DFT results

r²SCAN+rVV10 run on half-Heusler LiZnAs (F-43m) finished: total magnetic moment per formula unit = 0.00 μB
DFT-PBE run on Co6Fe4NiPt (#42) (remark: another spin order may be lower) finished: magnetic moment = 20.85 μB per formula unit
r²SCAN+rVV10 run on In2Bi (#194) finished: total spin moment = 0.00 μB per formula unit
DFT-r2SCAN run on Ag3B5O9 (#19) finished: magnetic moment per formula unit = 0.00 μB
DFT-r2SCAN run on OsO2F (#74) finished: magnetic moment = 0.00 μB/formula unit
DFT-r2SCAN run on MnTe (P42/mnm) (remark: not the ground state) finished: M_tot per f.u. = 5.0 Bohr magnetons
r²SCAN+rVV10 run on Mo2O5F2 (#8) finished: net moment = 0.00 μB/formula unit
r²SCAN+rVV10 run on CsZnScS3 (Cmcm) finished: total spin moment = 0.00 μB/formula unit
DFT-r2SCAN run on Cu2HgSnTe2Se2 (#42) finished: total spin moment per formula unit = 0.00 μB
DFT-HSE06 run on Cu4Mg4NiO9 (#8) finished: total magnetic moment = 0.00 μB per formula unit
DFT-r2SCAN run on TlBe2PuF8 (R-3) finished: magnetic moment = 5.00 μB per formula unit
r²SCAN+rVV10 run on epsilon-HFeO2 (Pmn21) (remark: other calculations of this phase find no net moment) finished: magnetic moment = 5.0 μB per formula unit